When Ba2ZnBi2 (space group Ibam) is calculated with SevenNet-l3i5 (machine-learned potential), the unit cell volume is 778.7 Å³, the number of formula units Z is 4 and the volume per atom is 38.93 Å³.